Calculations on monophosphate tungsten bronze W5O19P2 (P21/c, monoclinic) with r2SCAN+U yield a conventional cell volume (52 atoms) of 717.6 Å³.